DFT results

formula, space group, theory, mass density [g cm⁻³], decomposition energy (negative if stable) [meV atom⁻¹], E_coh per atom [eV/atom]
monoclinic Cu2TiO5, P2_1/m, r2SCAN meta-GGA, 5.14, 199, 4.77